First-principles data

YbBr2 (ytterbium(II) bromide) (space group No. 60) (T/K = 300) was studied in r2SCAN+rVV10, where its κ_L equals 0.82 W/m-K, its isotope-pure lattice thermal conductivity (LTC) equals 0.82 W/m-K, its κ_lat (grain size 100 nm) equals 0.66 W/m-K, its lattice thermal diffusivity α_L equals 0.64 mm²/s, its isochoric heat capacity per unit volume equals 1.28 MJ/(m³ K) and its mode-heat-capacity-weighted average anharmonic linewidth as a percentage of frequency equals 3.9.
Within DFT-r2SCAN, ordered In0.125Al0.875N (space group No. 8) (T/K = 600) is found to have a κ_L,a of 33 W/m-K, a κ_ph ∥ b of 37 W/m-K and a lattice part of the thermal conductivity along c of 35 W/m-K.
Within DFT-r2SCAN, ordered Sr0.5Ca0.5In2O4 (space group No. 160) (T/K = 600) is found to have a κ_L of 2.9 W/m-K, an isotope-pure lattice thermal conductivity (LTC) of 2.9 W/m-K, a κ_lat (grain size 100 nm) of 2.2 W/m-K, a lattice thermal diffusivity α_L of 1.1 mm²/s, an isochoric heat capacity per unit volume of 2.67 MJ/(m³ K) and a mode-heat-capacity-weighted average anharmonic linewidth as a percentage of frequency of 4.5.
Ba2Fe2O6Sr (space group No. 139) (T/K = 300) was studied in r2SCAN+U, where its κ_L equals 5.5 W/m-K, its isotope-pure lattice thermal conductivity (LTC) equals 5.5 W/m-K, its κ_lat (grain size 100 nm) equals 3.7 W/m-K, its lattice thermal diffusivity α_L equals 2.3 mm²/s, its isochoric heat capacity per unit volume equals 2.36 MJ/(m³ K) and its mode-heat-capacity-weighted average anharmonic linewidth as a percentage of frequency equals 2.6.
Ga2Te3 (gallium(III) telluride) (space group No. 9) (T/K = 600) was studied in r2SCAN+rVV10, where its κ_L,a equals 1.6 W/m-K, its κ_ph ∥ b equals 1.2 W/m-K and its lattice part of the thermal conductivity along c equals 1.7 W/m-K.
Mn3O8Zn2 (space group No. 186) (T/K = 300) was studied in r2SCAN+U, where its κ_L,a equals 16 W/m-K, its κ_ph ∥ b equals 16 W/m-K and its lattice part of the thermal conductivity along c equals 8.8 W/m-K.
Ag6SiO4(SO4) (space group I41/amd) (at 300 K) was studied in DFT-r2SCAN, where its κ_L,a equals 1.2 W/m-K, its κ_ph ∥ b equals 1.2 W/m-K and its lattice part of the thermal conductivity along c equals 1.4 W/m-K.
Within r2SCAN+rVV10, AlGaTe4Zn (space group No. 82) (T/K = 600) is found to have a κ_L of 2.6 W/m-K, an isotope-pure lattice thermal conductivity (LTC) of 2.7 W/m-K, a κ_lat (grain size 100 nm) of 1.7 W/m-K, a lattice thermal diffusivity α_L of 1.9 mm²/s, an isochoric heat capacity per unit volume of 1.35 MJ/(m³ K) and a mode-heat-capacity-weighted average anharmonic linewidth as a percentage of frequency of 2.3.
Within DFT-r2SCAN, AuO4Sb (space group No. 9) (T/K = 600) is found to have a κ_L of 4.0 W/m-K, an isotope-pure lattice thermal conductivity (LTC) of 4.0 W/m-K, a κ_lat (grain size 100 nm) of 3.0 W/m-K, a lattice thermal diffusivity α_L of 1.3 mm²/s, an isochoric heat capacity per unit volume of 3.15 MJ/(m³ K) and a mode-heat-capacity-weighted average anharmonic linewidth as a percentage of frequency of 3.8.
Mn5O12Sn (space group No. 12) (T/K = 300) was studied in r2SCAN+U+rVV10, where its κ_L,a equals 64 W/m-K, its κ_ph ∥ b equals 58 W/m-K and its lattice part of the thermal conductivity along c equals 3.5 W/m-K.
Within DFT-r2SCAN, Zr3O (space group R32) (at 600 K) (remark: metallic, and in good metals electrons carry most of the heat; by r2SCAN, their part is 7.2 W/(m K) at 300 K; the lattice part leaves out scattering by electrons, so may be too high) is found to have a κ_L of 5.6 W/m-K, an isotope-pure lattice thermal conductivity (LTC) of 5.8 W/m-K, a κ_lat (grain size 100 nm) of 4.3 W/m-K, a lattice thermal diffusivity α_L of 2.5 mm²/s, an isochoric heat capacity per unit volume of 2.23 MJ/(m³ K) and a mode-heat-capacity-weighted average anharmonic linewidth as a percentage of frequency of 1.4.
Within DFT-r2SCAN, Cr4MnSe8Zn (space group No. 216) (T/K = 300) is found to have a κ_L of 11 W/m-K, an isotope-pure lattice thermal conductivity (LTC) of 11 W/m-K, a κ_lat (grain size 100 nm) of 4.8 W/m-K, a lattice thermal diffusivity α_L of 6.0 mm²/s, an isochoric heat capacity per unit volume of 1.82 MJ/(m³ K) and a mode-heat-capacity-weighted average anharmonic linewidth as a percentage of frequency of 0.64.